{"compound": "WMoO6", "space_group": "Pmma", "method": "DFT (PBE)", "unit cell volume [Å³]": 231.2, "number of atoms in the cell": 16}
{"compound": "Al3P2As", "space_group": "I-4m2", "method": "GFN1-xTB (tight binding)", "unit cell volume [Å³]": 257.6, "number of atoms in the cell": 12, "volume per atom [Å³]": 21.46}
{"compound": "V-Zn-Pt compound VZn5Pt3", "space_group": "No. 44", "method": "MACE-MPA-0 (machine-learned potential)", "unit cell volume (18 atoms) [Å³]": 261.6, "volume per atom [Å³]": 14.53}
{"compound": "cadmium indium phosphide (CdInP2)", "space_group": "No. 115", "method": "r2SCAN+rVV10", "unit cell volume (Z = 1) [Å³]": 100.6, "volume per atom [Å³]": 25.14}
{"compound": "platinum iridium oxide (Pt2IrO4)", "space_group": "No. 131", "method": "r2SCAN meta-GGA", "unit cell volume [Å³]": 174.4, "number of formula units Z": 2, "volume per atom [Å³]": 12.46}
{"compound": "beryllium selenide (BeSe)", "space_group": "No. 160", "method": "r2SCAN meta-GGA", "unit-cell volume (hexagonal axes, 30 atoms) [Å³]": 516.3, "volume per atom [Å³]": 17.21}
{"compound": "barium aluminum silicide (Ba2Al7Si)", "space_group": "No. 115", "method": "r2SCAN+SOC", "conventional cell volume [Å³]": 233.1, "number of atoms in the cell": 10}
{"compound": "Ba2Ag5Sn3", "space_group": "Ibam", "method": "r2SCAN meta-GGA", "cell volume V [Å³]": 1054, "number of formula units Z": 4}